[r²SCAN+U ΔSCF] high-temperature hexagonal Al₂BaO₄: ΔE_Stokes(Eu²⁺) = 0.60 eV
[HSE06+D3] YSI (R3̄m, No. 166): calculated band gap = 3.29 eV
[PBE] Al₆NbTa (P4/mmm, No. 123): average volume per atom = 16.0 A^3/atom
[BEEF-vdW] CuHfSiP (P4/nmm, No. 129), compare: unasked: BEEF-vdW formation energy = -0.627 eV per atom, σ(ΔE_f) over the BEEF-vdW ensemble = 0.152 eV per atom
[PBEsol] SrBi2Sb (P4/mmm): net magnetization = 0.00 μB/atom
[r2SCAN] ScBiKr₂F₆ (Fm3̄m, No. 225): heat of formation = -2.62 eV per atom
[r²SCAN+rVV10] Li₇F (R3̄m, No. 166): average volume per atom = 17.0 A^3/atom
[r²SCAN, for the best-conducting or the mean polarisation] CaSc2B6 (P6/mmm): lowest plasmon energy for the most conductive or the average polarisation = 18.84 eV
[phonons alone in r²SCAN, at 300 K] PtLi (P6̄m2, No. 187): mean free path of conduction electrons at 300 K with the r2SCAN meta-GGA = 25.7 nm
[PBEsol] zincblende ZnS: isotropic shear modulus μ (Hill approximation) = 34.54 GPa, Young's modulus (Voigt–Reuss–Hill average) = 90.70 GPa, elastic constant C11 = 108.6 GPa, elastic constant C12 = 66.88 GPa, elastic constant C44 = 48.41 GPa [observed: shear modulus = 31.8 GPa (β, polycrystal), Young's modulus = 74.5 GPa (Cleartran), C11 = 104.6 GPa (zincblende, 300 K), C12 = 64.6 GPa (cubic), C44 = 46.2 GPa (cubic ZnS structure)]
[r2SCAN] Rh₃Os₂Zr₂B₄ (Fmmm, No. 69): average volume per atom = 13.0 A^3/atom
[r2SCAN] Cu₂AgRu (P3m1, No. 156): elastic constant C13 = 101.8 GPa, elastic constant C33 = 261.8 GPa, elastic constant C44 = 41.43 GPa, direction-averaged Drude plasma frequency = 6.306 eV, Drude ħω_p (ab-plane component) = 6.849 eV, ω_p ∥ c = 5.049 eV